Simulation summary

Within r²SCAN+U, Na2Ni2TiO5 (sodium nickel titanium oxide) (Cm) is found to have a unit cell volume of 203.0 Å³, a number of atoms in the cell of 20 and a volume per atom of 10.15 Å³.
Within r2SCAN, the Co-Ni-Cu compound CoNi2Cu (P4/mmm) is found to have a cell volume (4 atoms) of 43.72 Å³.
Within r2SCAN, VCo2Pd (R-3m) is found to have a unit cell volume (hexagonal axes, 36 atoms) of 443.2 Å³ and a volume per atom of 12.31 Å³.
Within r²SCAN+D3(BJ)-ATM, Ba3N2 (barium nitride) (P-3m1) is found to have a unit cell volume of 145.3 Å³, a number of formula units Z of 1 and a volume per atom of 29.06 Å³.
PtZn4 (Cm) was studied in r2SCAN, where its unit-cell volume equals 734.5 Å³ and its number of formula units Z equals 10.
MgCd2O3 (magnesium cadmium oxide) (Cm) was studied in PBEsol, where its conventional cell volume (Z = 4) equals 353.6 Å³.
Within PBEsol, CsNaAc2O4 (cesium sodium actinium oxide) (P3m1) is found to have a volume of the conventional unit cell of 472.8 Å³, a number of formula units Z of 3 and a volume per atom of 19.70 Å³.
Within r2SCAN, Nd2Ir7 (R-3m) is found to have a unit-cell volume (hexagonal axes, 54 atoms) of 969.3 Å³ and a volume per atom of 17.95 Å³.
HgCd3O4 (mercury cadmium oxide) (Pmn21) was studied in r2SCAN, where its volume of the unit cell equals 265.4 Å³, its number of atoms in the cell equals 16 and its volume per atom equals 16.59 Å³.
Within r2SCAN, Co2NiSi (cobalt nickel silicide) (Fm-3m) is found to have a unit cell volume of 169.6 Å³, a number of atoms in the cell of 16 and a volume per atom of 10.60 Å³.
CeClMoO4 (Pc) was studied in revPBE+D3, where its conventional cell volume (Z = 4) equals 434.6 Å³.
Within vdW-DF3-opt2, AlAs2In2N (Cm) is found to have a unit cell volume (12 atoms) of 261.2 Å³ and a volume per atom of 21.77 Å³.
CCaN2 (P63/mmc) was studied in r2SCAN, where its volume of the conventional unit cell equals 115.9 Å³, its number of atoms in the cell equals 8 and its volume per atom equals 14.49 Å³.
Within r2SCAN, Ca2ZnSn (Fm-3m) is found to have a volume of the conventional unit cell (16 atoms) of 425.2 Å³.
Within r²SCAN+U, PbCoPtO6 (lead cobalt platinum oxide) (P-31c) is found to have a volume of the conventional unit cell (18 atoms) of 202.9 Å³.
the Ta-Nb-Pb compound Ta3Nb3Pb2 (R32) was studied in PBE, where its unit-cell volume (hexagonal axes) equals 469.2 Å³ and its number of atoms in the cell equals 24.
Within PBE, Al4As5In2P (Cm) is found to have a volume of the unit cell (24 atoms) of 595.5 Å³.
Within HSE06, Ni2PdSe4 (nickel palladium selenide) (Cmmm) is found to have a conventional cell volume of 250.3 Å³ and a number of atoms in the cell of 14.
Within LDA, the Zr-Au-In compound ZrAuIn (F-43m) is found to have a unit cell volume (Z = 4) of 257.9 Å³ and a volume per atom of 21.49 Å³.
Within PBEsol, MgZnTe2 (magnesium zinc telluride) (P3m1) (remark: doubtful) is found to have a unit cell volume of 122.5 Å³, a number of formula units Z of 1 and a volume per atom of 30.61 Å³.
Pb2ScNbO6 (lead scandium niobium oxide) (Amm2) was studied in PBEsol, where its unit cell volume (Z = 2) equals 274.3 Å³ and its volume per atom equals 13.72 Å³.
Within PBEsol, AgGaTe2 (silver gallium telluride) (I-42d) is found to have a unit cell volume of 480.2 Å³, a number of atoms in the cell of 16 and a volume per atom of 30.01 Å³.
Within SevenNet-l3i5 (machine-learned potential), Sr2TiNbO6 (strontium titanium niobium oxide) (P4/mmm) is found to have a cell volume of 130.0 Å³ and a number of formula units Z of 1.
PbBi2S4 (lead bismuth sulfide) (Pnma) was studied in r²SCANh (remark: it relaxed far from the starting structure), where its unit-cell volume (28 atoms) equals 727.7 Å³.